First-principles data

compound; space group; functional; calculated density [g/cm³]; formation energy with respect to competing phases [meV atom⁻¹]; cohesion energy [eV/atom]; Fermi-level density of states [per eV per atom]
AgIn2Te4; I-4, tetragonal; r2SCAN+rVV10; 6.02; 64; 2.92; 0.62